Computed values

Formula & Space group & Functional & Remark & ΔH_mix relative to TiH2 (I4/mmm) and HfH2 (I4/mmm) [meV/atom] \\
\hline
H4HfTi & P4/mmm & TPSS & doubtful: it includes the strain energy of another functional's geometry & -1.028 \\